Computed values

| Formula | Symmetry | Functional | Result |
|---|---|---|---|
| triclinic Pd15CuBeBi7 | P1 | DFT (r2SCAN) | unit-cell volume 430.1 Å³; number of atoms in the cell 24; volume per atom 17.92 Å³ |
| rhombohedral Hf2InB | R-3m | DFT (r2SCAN) | unit-cell volume (hexagonal axes, Z = 3) 226.7 Å³ |